According to G0W0 from r2SCAN, Li2Ca7Mg12P12S2 (P3m1) (gap: G0W0, wavelength: 589, thickness: 500) has a theoretical band gap by G0W0 to which the spectrum is moved of 2.05 eV and a theoretical band gap by G0W0 of 2.05 eV.